First-principles data

baddeleyite (zirconium(IV) oxide), magnesium–titanium complex (Mg_Zr–Ti_Zr); hybrid DFT (HSE06); E_b (positive means attraction) for E_F at midgap: 0.23 eV; E_b (positive means attraction) for E_F at the CBM: -0.42 eV; E_b (positive means attraction) for neutral pair from neutral constituents: 0.22 eV
cubic Y2O3 [Ia-3], Si on Y's site next to interstitial H; PBE0 (remark: Si_Y–H_i(-2) has rearranged away from the named sites); E_b (positive means attraction) for (Si_Y-H_i)[2-] from Si_Y[-] + H_i[-]: -0.19 eV
HfSiO4 [I41/amd], La on Hf's site next to Ti on Hf's site; hybrid DFT (HSE06); E_b (positive means attraction) for (La_Hf-Ti_Hf)[2+] from La_Hf[+] + Ti_Hf[+]: 0.46 eV; E_b (positive means attraction) for (La_Hf-Ti_Hf)[+] from La_Hf[+] + Ti_Hf[0]: 0.46 eV; E_b (positive means attraction) for (La_Hf-Ti_Hf)[0] from La_Hf[0] + Ti_Hf[0]: 0.49 eV; E_b (positive means attraction) for (La_Hf-Ti_Hf)[-] from La_Hf[-] + Ti_Hf[0]: 0.08 eV; E_b (positive means attraction) for (La_Hf-Ti_Hf)[2-] from La_Hf[-] + Ti_Hf[-]: -0.22 eV; E_b (positive means attraction) for (La_Hf-Ti_Hf)[3-] from La_Hf[-] + Ti_Hf[2-]: -0.47 eV
cubic scandium sesquioxide [#206], magnesium–vacancy complex (Mg_Sc–V_O); DFT (r2SCAN); E_b (positive means attraction) for (Mg_Sc-V_O)[+] from Mg_Sc[-] + V_O[2+]: 0.95 eV; E_b (positive means attraction) for (Mg_Sc-V_O)[0] from Mg_Sc[-] + V_O[+]: 0.48 eV; E_b (positive means attraction) for (Mg_Sc-V_O)[-] from Mg_Sc[-] + V_O[0]: 0.06 eV
α-SnO [P4/nmm], In on Sn's site next to Na on Sn's site; hybrid DFT (HSE06); E_b (positive means attraction) for (In_Sn-Na_Sn)[0] from In_Sn[-] + Na_Sn[-] + 2 h⁺: 0.12 eV; E_b (positive means attraction) for (In_Sn-Na_Sn)[2-] from In_Sn[-] + Na_Sn[-]: -0.08 eV
monoclinic HfO2 [P21/c], Sc on Hf's site next to interstitial Li; DFT (r2SCAN) (remark: some electrons of Sc_Hf–Li_i(-1) may be the host's own); E_b (positive means attraction) for (Sc_Hf-Li_i)[-] from Sc_Hf[-] + Li_i[0]: 0.24 eV
Si2N2O [Cmc21], B on Si's site next to a vacancy of N; hybrid DFT (HSE06) (remark: B_Si–v_N(+2) can rearrange into a lower defect; B_Si–v_N can rearrange into a lower defect; v_N(+3) can rearrange into a lower defect; v_N can rearrange into a lower defect); E_b (positive means attraction) for E_F at the VBM: 2.90 eV
α-quartz silicon(IV) oxide [#154], vacancy–hydrogen complex (V_Si–H_i); hybrid DFT (HSE06) (remark: v_Si–H_i(-1) may not be converged); E_b (positive means attraction) for E_F at midgap: 3.88 eV
indium gallium zinc oxide (InGaZnO4) [#10], tin–zinc complex (Sn_In–Zn_Ga), ordered arrangement of the alloy atoms; PBE0; E_b (positive means attraction) for (Sn_In-Zn_Ga)[+] from Sn_In[+] + Zn_Ga[0]: 0.07 eV; E_b (positive means attraction) for (Sn_In-Zn_Ga)[0] from Sn_In[+] + Zn_Ga[-]: 0.33 eV
zinc-blende SiGe [F-43m], B on Si's site next to P on Si's site, an ordered alloy; DFT (r2SCAN) (remark: B_Si–P_Si(0) can rearrange into a lower defect; B_Si(-1) can rearrange into a lower defect; P_Si(+1) can rearrange into a lower defect); E_b (positive means attraction) for (B_Si-P_Si)[0] from B_Si[-] + P_Si[+]: 0.30 eV
corundum (aluminum(III) oxide), lanthanum–hydrogen complex (La_Al–H_i); DFT (r2SCAN); E_b (positive means attraction) for (La_Al-H_i)[2+] from La_Al[+] + H_i[+]: 0.05 eV; E_b (positive means attraction) for (La_Al-H_i)[+] from La_Al[0] + H_i[+]: 0.46 eV; E_b (positive means attraction) for (La_Al-H_i)[-] from La_Al[0] + H_i[-]: 0.16 eV
gallium mononitride (GaN), cadmium–tin complex (Cd_Ga–Sn_Ga); DFT (r2SCAN); E_b (positive means attraction) for (Cd_Ga-Sn_Ga)[+] from Cd_Ga[0] + Sn_Ga[+]: 0.10 eV; E_b (positive means attraction) for (Cd_Ga-Sn_Ga)[0] from Cd_Ga[-] + Sn_Ga[+]: 0.44 eV
elemental silicon (Si), sulfur–tellurium complex (S_Si–Te_Si); hybrid DFT (HSE06); E_b (positive means attraction) for E_F at the VBM: 0.60 eV; E_b (positive means attraction) for E_F at midgap: 1.71 eV; E_b (positive means attraction) for E_F at the CBM: 1.94 eV; E_b (positive means attraction) for neutral pair from neutral constituents: 1.94 eV
aluminium nitride (AlN), carbon–vacancy complex (C_N–V_Al); DFT (r2SCAN) (remark: C_N–v_Al can rearrange into a lower defect; v_Al can rearrange into a lower defect); E_b (positive means attraction) for (C_N-V_Al)[2-] from C_N[-] + V_Al[-]: 0.55 eV; E_b (positive means attraction) for (C_N-V_Al)[3-] from C_N[-] + V_Al[2-]: -0.16 eV
hexagonal lanthanum sesquioxide, nitrogen–yttrium complex (N_O–Y_La); hybrid DFT (HSE06); E_b (positive means attraction) for (N_O-Y_La)[0] from N_O[0] + Y_La[0]: 0.05 eV; E_b (positive means attraction) for (N_O-Y_La)[-] from N_O[-] + Y_La[0]: 0.00 eV
β-trisilicon tetranitride, aluminum–vacancy complex (Al_Si–V_N); DFT (r2SCAN); E_b (positive means attraction) for (Al_Si-V_N)[2+] from Al_Si[-] + V_N[3+]: 2.20 eV; E_b (positive means attraction) for (Al_Si-V_N)[0] from Al_Si[-] + V_N[+]: 1.38 eV; E_b (positive means attraction) for (Al_Si-V_N)[-] from Al_Si[-] + V_N[0]: 0.68 eV; E_b (positive means attraction) for (Al_Si-V_N)[2-] from Al_Si[-] + V_N[-]: -0.25 eV